| compound | symmetry | lab value | theory | result |
|---|---|---|---|---|
| Rb2NiI5 | I4mm | - | r2SCAN+U+rVV10 | distance to the convex hull 92 meV per atom; electronic density of states at the Fermi level N(E_F) 0.09 per eV per atom; bare electronic specific heat coefficient γ 1.60 mJ/(mol K²); density 4.35 g/cm³; spin-orbit-corrected formation energy per atom -0.875 eV atom⁻¹ |
| ThHg2 | P63/mmc | - | DFT (r2SCAN) | distance to the convex hull 0.0 meV per atom; energy of cohesion 2.65 eV atom⁻¹; electronic density of states at the Fermi level N(E_F) 0.26 per eV per atom; bare electronic specific heat coefficient γ 1.83 mJ/(mol K²); density 13.55 g/cm³; spin-orbit-corrected formation energy per atom -0.450 eV atom⁻¹ |
| Li2CaSi | Pmmn | - | DFT (r2SCAN) | distance to the convex hull 0.0 meV per atom; energy of cohesion 2.86 eV atom⁻¹; electronic density of states at the Fermi level N(E_F) 0.11 per eV per atom; bare electronic specific heat coefficient γ 1.04 mJ/(mol K²); density 1.64 g/cm³ |
| MoNb2Sb | No. 40 | - | DFT (r2SCAN) | distance to the convex hull 14 meV per atom; energy of cohesion 5.52 eV atom⁻¹; electronic density of states at the Fermi level N(E_F) 0.49 per eV per atom; bare electronic specific heat coefficient γ 4.60 mJ/(mol K²); density 9.48 g/cm³; spin-orbit-corrected formation energy per atom -0.260 eV atom⁻¹ |
| Nb4Zn | No. 69 | - | DFT (r2SCAN) | distance to the convex hull 48 meV per atom; energy of cohesion 5.47 eV atom⁻¹; electronic density of states at the Fermi level N(E_F) 0.82 per eV per atom; bare electronic specific heat coefficient γ 9.65 mJ/(mol K²); density 8.39 g/cm³ |
| Al3TiZr2 | No. 194 | - | DFT (r2SCAN) | distance to the convex hull 33 meV per atom; energy of cohesion 4.95 eV atom⁻¹; electronic density of states at the Fermi level N(E_F) 0.80 per eV per atom; bare electronic specific heat coefficient γ 11.40 mJ/(mol K²); density 4.67 g/cm³ |
| CaGa2Rh4Si | No. 166 | - | DFT (r2SCAN) | distance to the convex hull 105 meV per atom; energy of cohesion 4.99 eV atom⁻¹; electronic density of states at the Fermi level N(E_F) 0.29 per eV per atom; bare electronic specific heat coefficient γ 5.52 mJ/(mol K²); density 8.36 g/cm³ |
| VMo14Cr | P4/mmm | - | DFT (r2SCAN) | distance to the convex hull 36 meV per atom; energy of cohesion 5.43 eV atom⁻¹; electronic density of states at the Fermi level N(E_F) 0.48 per eV per atom; bare electronic specific heat coefficient γ 18.1 mJ/(mol K²); density 9.85 g/cm³ |
| Co2IrZr3 | No. 65 | - | DFT (r2SCAN) | distance to the convex hull 0.0 meV per atom; energy of cohesion 6.15 eV atom⁻¹; electronic density of states at the Fermi level N(E_F) 0.60 per eV per atom; bare electronic specific heat coefficient γ 8.52 mJ/(mol K²); density 9.47 g/cm³; spin-orbit-corrected formation energy per atom -0.545 eV atom⁻¹ |
| Nb8Ni2PdSb4 | No. 121 | - | DFT (r2SCAN) | distance to the convex hull 33 meV per atom; energy of cohesion 5.34 eV atom⁻¹; electronic density of states at the Fermi level N(E_F) 0.69 per eV per atom; bare electronic specific heat coefficient γ 24.4 mJ/(mol K²); density 8.89 g/cm³; spin-orbit-corrected formation energy per atom -0.338 eV atom⁻¹ |
| tetragonal N3Nb4 | - | NbN0.75 (alloy, γ, I4/mmm): density = 8.32 g/cm³ (pycnometric) | DFT (r2SCAN) | distance to the convex hull 80 meV per atom; energy of cohesion 6.86 eV atom⁻¹; electronic density of states at the Fermi level N(E_F) 0.35 per eV per atom; bare electronic specific heat coefficient γ 5.81 mJ/(mol K²); density 8.25 g/cm³ |
| Ge2IrZr2 | No. 127 | - | DFT (r2SCAN) | distance to the convex hull 42 meV per atom; energy of cohesion 6.14 eV atom⁻¹; electronic density of states at the Fermi level N(E_F) 0.60 per eV per atom; bare electronic specific heat coefficient γ 7.10 mJ/(mol K²); density 9.86 g/cm³; spin-orbit-corrected formation energy per atom -0.883 eV atom⁻¹ |
| La2Zn3Al6 | P-62m | - | DFT (r2SCAN) | distance to the convex hull 28 meV per atom; energy of cohesion 3.49 eV atom⁻¹; electronic density of states at the Fermi level N(E_F) 0.26 per eV per atom; bare electronic specific heat coefficient γ 6.8 mJ/(mol K²); density 4.75 g/cm³ |
| B4CaLaRu6 | No. 47 | - | DFT (r2SCAN) | distance to the convex hull 55 meV per atom; energy of cohesion 6.08 eV atom⁻¹; electronic density of states at the Fermi level N(E_F) 0.67 per eV per atom; bare electronic specific heat coefficient γ 18.8 mJ/(mol K²); density 8.60 g/cm³ |
| Cu4Au3Zn2 | P-1 | - | DFT (r2SCAN) | distance to the convex hull 17 meV per atom; energy of cohesion 3.31 eV atom⁻¹; electronic density of states at the Fermi level N(E_F) 0.27 per eV per atom; bare electronic specific heat coefficient γ 5.76 mJ/(mol K²); density 12.82 g/cm³; spin-orbit-corrected formation energy per atom -0.118 eV atom⁻¹ |
| AuHgTe3U | No. 63 | - | r2SCAN+rVV10 | distance to the convex hull 89 meV per atom; energy of cohesion 3.50 eV atom⁻¹; electronic density of states at the Fermi level N(E_F) 0.31 per eV per atom; bare electronic specific heat coefficient γ 4.38 mJ/(mol K²); density 9.71 g/cm³; spin-orbit-corrected formation energy per atom -0.482 eV atom⁻¹ |
| La6SSb2Te3 | No. 12 | - | r2SCAN+rVV10 | distance to the convex hull 27 meV per atom; energy of cohesion 5.31 eV atom⁻¹; electronic density of states at the Fermi level N(E_F) 0.36 per eV per atom; bare electronic specific heat coefficient γ 10.3 mJ/(mol K²); density 6.31 g/cm³; spin-orbit-corrected formation energy per atom -1.842 eV atom⁻¹ |
| Y2Sn | Pnma | - | DFT (r2SCAN) | distance to the convex hull 70 meV per atom; energy of cohesion 4.53 eV atom⁻¹; electronic density of states at the Fermi level N(E_F) 0.48 per eV per atom; bare electronic specific heat coefficient γ 3.39 mJ/(mol K²); density 5.80 g/cm³; spin-orbit-corrected formation energy per atom -0.702 eV atom⁻¹ |
| BaMgAg2 | R-3m | - | DFT (r2SCAN) | distance to the convex hull 5 meV per atom; energy of cohesion 2.61 eV atom⁻¹; electronic density of states at the Fermi level N(E_F) 0.52 per eV per atom; bare electronic specific heat coefficient γ 4.92 mJ/(mol K²); density 5.47 g/cm³ |
| AgInLaSc | No. 216 | - | DFT (r2SCAN) | distance to the convex hull 81 meV per atom; energy of cohesion 3.69 eV atom⁻¹; electronic density of states at the Fermi level N(E_F) 0.79 per eV per atom; bare electronic specific heat coefficient γ 7.44 mJ/(mol K²); density 6.55 g/cm³ |
| Mg2MnPt3 | No. 65 | - | DFT (r2SCAN) | distance to the convex hull 18 meV per atom; energy of cohesion 4.79 eV atom⁻¹; electronic density of states at the Fermi level N(E_F) 0.22 per eV per atom; bare electronic specific heat coefficient γ 3.12 mJ/(mol K²); density 12.5 g/cm³; spin-orbit-corrected formation energy per atom -0.809 eV atom⁻¹ |
| Mg2In7 | P-31m | - | DFT (r2SCAN) | distance to the convex hull 33 meV per atom; energy of cohesion 2.29 eV atom⁻¹; electronic density of states at the Fermi level N(E_F) 0.39 per eV per atom; bare electronic specific heat coefficient γ 8.28 mJ/(mol K²); density 6.30 g/cm³ |
| W2As3 | C2/m | - | DFT (r2SCAN) | distance to the convex hull 0.0 meV per atom; energy of cohesion 5.01 eV atom⁻¹; electronic density of states at the Fermi level N(E_F) 0.33 per eV per atom; bare electronic specific heat coefficient γ 3.95 mJ/(mol K²); density 11.26 g/cm³; spin-orbit-corrected formation energy per atom -0.080 eV atom⁻¹ |
| Rh2Si2Tb | No. 139 | - | DFT (r2SCAN) | distance to the convex hull 0.0 meV per atom; electronic density of states at the Fermi level N(E_F) 0.43 per eV per atom; bare electronic specific heat coefficient γ 5.10 mJ/(mol K²); density 8.59 g/cm³ |